[PET-MAD-S 1.6 (machine-learned potential)] Si3C [R3m, #160]: conventional cell volume (hexagonal axes) = 174.8 Å³, number of atoms in the cell = 12